Computed values

r²SCAN predicts that Ga5AlP2As4 [R3] has a minimum optical phonon frequency ω<sub>min</sub> at the Γ point (imaginary modes negative) of 68.65 1/cm.

HSE06 predicts that β-Sn [I41/amd] (-1% uniaxial strain along [001]) has a minimum optical phonon frequency ω<sub>min</sub> at the Γ point (imaginary modes negative) of 46.25 1/cm.

r2SCAN+D3(BJ) gives hafnium tin sulfide (HfSnS<sub>4</sub>) [#156] (uniaxial strain ∥ [1-100]: +3%) a minimum optical phonon frequency ω<sub>min</sub> at the Γ point (imaginary modes negative) of 21.32 1/cm.

r²SCAN gives Zn<sub>4</sub>SnGeO<sub>8</sub> [#216] a minimum optical phonon frequency ω<sub>min</sub> at the Γ point (imaginary modes negative) of 100.6 1/cm, an average lattice thermal conductivity at 300 K of 7.594 W/(m K) and an average lattice thermal conductivity of the isotopically pure crystal at 300 K of 7.692 W/(m K).

HSE06 predicts that stannite-type Cu2ZnGeS4 (+2.4% strain along [001], no Poisson relaxation) has a minimum optical phonon frequency ω<sub>min</sub> at the Γ point (imaginary modes negative) of 82.44 1/cm.

PET-OMat-S (machine-learned potential) gives Nb<sub>2</sub>CuCS<sub>2</sub> [#156] ((11-20)-plane biaxial strain: -1.5%) a minimum optical phonon frequency ω<sub>min</sub> at the Γ point (imaginary modes negative) of 86.12 1/cm.

r²SCAN gives CsRbThBaS<sub>4</sub> [#10] (with the lattice vectors of CsRbThPbS<sub>4</sub>) a minimum optical phonon frequency ω<sub>min</sub> at the Γ point (imaginary modes negative) of 47.70 1/cm.

Tersoff (force field) predicts that SC16 GaAs [#205] (uniaxial strain ∥ [001]: +1%) has a minimum optical phonon frequency ω<sub>min</sub> at the Γ point (imaginary modes negative) of 73.47 1/cm.